Computed values

Calculations on Be2As2O7 (Pm) with PBEsol, harmonic, at constant volume yield a PBEsol harmonic phonon heat capacity CV at 298 K of 175 J/(mol K).
Calculations on rutile VO2 (P42/mnm) (double counting: following, kelvin: 600) with PBEsol+DMFT at 600 K yield a share of the density of states projected onto magnetic ions at the poorer gap edge in dynamical mean-field theory (0 if there is no gap or a wide band sets it) of 0.0 % and an electronic heat capacity coefficient by DMFT of 21.6 mJ/(mol K²).
With PBEsol, we obtain for CaRu2P2 (I4/mmm) a lowest optical phonon frequency at Γ (imaginary shown as negative) of 165.0 cm^-1, a directionally averaged linear coefficient of thermal expansion (CTE) at 300 K of 10.97 10⁻⁶/K, a thermodynamic Grüneisen parameter γth at 300 K of 1.601, a heat capacity Cp at 300 K of 112.40 J/(mol K) and an entropy at 298.15 K of 124.85 J/(mol K).
Calculations on LaAu2Al2 (I4/mmm) (element: Au) with PBEsol, harmonic yield a ratio of upper to lower edge frequency of the lowest phonon band gap (PBEsol, 1 if no gap) of 1.66, a phonon zero-point energy (ZPE) with the PBEsol functional of 28.8 meV atom⁻¹, a vibrational contribution to the entropy at T = 298 K from DFT-PBEsol of 190.0 J/(mol K), a PBEsol gold phonon band center of 89 cm^-1, a PBEsol average force constant of gold of 120 N/m and a PBEsol rms displacement of Au along one axis at 0 K of 0.0345 angstrom.
Calculations on TiAu2Al (Fm-3m) with PET-OMAD-S (machine-learned potential) yield a lowest optical phonon frequency at Γ (imaginary shown as negative) of 78.46 cm^-1, a directionally averaged linear coefficient of thermal expansion (CTE) at 300 K of 14.68 10⁻⁶/K, a thermodynamic Grüneisen parameter γth at 300 K of 2.577, a heat capacity Cp at 300 K of 98.40 J/(mol K) and an entropy at 298.15 K of 171.48 J/(mol K).
Calculations on perovskite Na2TiTeO6 with r²SCAN, harmonic yield an ω_upper/ω_lower of the lowest phonon gap (r2SCAN, 1 if none) of 1.09, a ZPVE (r²SCAN) of 66.0 meV atom⁻¹ and a DFT (r2SCAN) vibrational entropy at T = 298 K of 188 J/(mol K).
With PBEsol, we obtain for hcp Mg (P63/mmc) a directionally averaged linear coefficient of thermal expansion (CTE) at 300 K of 22.78 10⁻⁶/K, a thermodynamic Grüneisen parameter γth at 300 K of 1.485, a heat capacity Cp at 300 K of 24.49 J/(mol K) and an entropy at 298.15 K of 31.57 J/(mol K). As measured, it has a linear thermal expansion coefficient of 26 10⁻⁶/K (hexagonal), a Grüneisen parameter of 1.5, a heat capacity of 24.72 J/(mol K) (298 K) and a standard entropy of 32.51 J/(mol K) (298 K).
With PBEsol, quasi-harmonic to first order, at constant pressure, with the electrons' part, if any, we obtain for Zr5AlSn3 (P6_3/mcm) a heat capacity at constant pressure at 300 K by PBEsol of 218.7 J/(mol K).
Calculations on Ti2MoB6 (R-3m) with PBEsol yield a directionally averaged linear coefficient of thermal expansion (CTE) at 300 K of 5.201 10⁻⁶/K, a thermodynamic Grüneisen parameter γth at 300 K of 1.478, a heat capacity Cp at 300 K of 138.42 J/(mol K) and an entropy at 298.15 K of 95.31 J/(mol K).
Calculations on Ti2RuMo (P4/mmm) with PBEsol yield a lowest optical phonon frequency at Γ (imaginary shown as negative) of 146.7 cm^-1, a directionally averaged linear coefficient of thermal expansion (CTE) at 300 K of 6.961 10⁻⁶/K, a thermodynamic Grüneisen parameter γth at 300 K of 1.648, a heat capacity Cp at 300 K of 94.92 J/(mol K) and an entropy at 298.15 K of 112.76 J/(mol K).
With PBEsol, quasi-harmonic to first order, at constant pressure, with the electrons' part, if any, we obtain for TbNi2In (Fm-3m) a heat capacity at constant pressure at 300 K by PBEsol of 102.0 J/(mol K).
Calculations on Ti3Mo2Ga3H (P6_3/mcm) with a learned potential, quasi-harmonic to first order, at constant pressure, on a structure that the potential relaxed and DFT didn't yield a molar heat capacity Cp at 300 K using a machine-learning force field of 203.4 J/(mol K).